DFT results

- dipotassium nickel tetrafluoride [I4/mmm, No. 139]: r2SCAN+U ab-plane hole mass 28 mₑ
- C14H15NO3 [P21, No. 4]: r2SCAN+rVV10 b-axis hole mass mh,b 9.1 mₑ, hole eff. mass (20° from a) 12 mₑ, hole effective mass at 20° from the normal to the ab plane 17 mₑ
- Sm2Hf2O5S2 [I4/mmm, No. 139]: r2SCAN meta-GGA ab-plane hole mass 0.49 mₑ
- RaHfF6 [R-3m, No. 166]: r2SCAN meta-GGA ab-plane hole mass 2.6 mₑ, c-axis hole effective mass 14 mₑ
- RbScS2 [R-3m, No. 166]: r2SCAN meta-GGA ab-plane hole mass 0.54 mₑ, c-axis hole effective mass 5.7 mₑ
- Tl2In3I5 [C2/m]: r2SCAN+rVV10 b-axis hole mass mh,b 0.32 mₑ, hole effective mass at 8° from the normal to the ab plane 0.33 mₑ, hole eff. mass (8° from a) 0.37 mₑ
- LiGdSe2 [I41/amd]: r2SCAN meta-GGA ab-plane hole mass 0.86 mₑ, c-axis hole effective mass 0.99 mₑ
- PdSiF6 [R-3]: r2SCAN meta-GGA ab-plane hole mass 21 mₑ, c-axis hole effective mass 15 mₑ
- Tl2TcI2Br4 [C2/m]: r2SCAN+rVV10 hole eff. mass (20° from a) 0.97 mₑ, hole effective mass at 20° from the normal to the ab plane 1.2 mₑ, b-axis hole mass mh,b 4.8 mₑ
- C5H10BrN3O [P-1, No. 2]: r2SCAN+rVV10 hole eff. mass (3° from a) 6.6 mₑ, effective mass of holes at 16° to the ac-plane normal 13 mₑ, hole mass mh at 20 degrees from [01−1] 17 mₑ
- FrNbS4 [C2/c]: r2SCAN+rVV10 c-axis hole effective mass 0.99 mₑ, b-axis hole mass mh,b 38 mₑ, hole effective mass along the a axis 45 mₑ
- Cu2MgGeTe4 [I-42m, No. 121]: r2SCAN+rVV10 ab-plane hole mass 0.51 mₑ, c-axis hole effective mass 0.50 mₑ
- Rb3Sc2TiTe6 [C2/m, No. 12]: r2SCAN+rVV10 b-axis hole mass mh,b 4.5 mₑ, hole eff. mass (5° from a) 12 mₑ, hole effective mass at 5° from the normal to the ab plane 36 mₑ
- C6H5AgN2O2S [P212121, No. 19]: r2SCAN+rVV10 b-axis hole mass mh,b 11 mₑ, c-axis hole effective mass 25 mₑ, hole effective mass along the a axis 34 mₑ
- MgInVO4 [P41, No. 76]: r2SCAN+U ab-plane hole mass 7.2 mₑ, c-axis hole effective mass 9.6 mₑ
- NaLiCoBr4 [I-4]: r2SCAN+U+rVV10 ab-plane hole mass 3.2 mₑ, c-axis hole effective mass 1.2 mₑ
- SrCaF4 [R-3m, No. 166]: r2SCAN meta-GGA ab-plane hole mass 3.4 mₑ, c-axis hole effective mass 3.8 mₑ
- Hg2TcF6 [P-1, No. 2]: r2SCAN meta-GGA hole mass mh at 8 degrees from [111] 1.8 mₑ, hole eff. mass (19° from a) 8.8 mₑ
- CrW2TeO12 [P1]: r2SCAN meta-GGA hole mass mh at 6 degrees from [110] 2.5 mₑ, hole mass mh at 2 degrees from [1−10] 3.1 mₑ, hole effective mass at 6° from the normal to the ab plane 10 mₑ
- ScInSnCl6 [P312, No. 149]: r2SCAN+rVV10 ab-plane hole mass 1.2 mₑ, c-axis hole effective mass 4.0 mₑ
- Ni3Mn2Ti(PO4)6 [P1]: r2SCAN+U hole eff. mass (4° from a) 16 mₑ
- SrCu4S3 [Cmcm, No. 63]: r2SCAN meta-GGA hole effective mass along the a axis 0.21 mₑ, c-axis hole effective mass 1.8 mₑ, b-axis hole mass mh,b 2.1 mₑ
- Li2PbNpS4 [P2/m, No. 10]: r2SCAN meta-GGA hole effective mass at 8° from the normal to the ab plane 0.41 mₑ, b-axis hole mass mh,b 1.8 mₑ, hole eff. mass (8° from a) 2.9 mₑ
- TlPbLaBr6 [P-31c, No. 163]: r2SCAN+rVV10 ab-plane hole mass 0.90 mₑ, c-axis hole effective mass 1.4 mₑ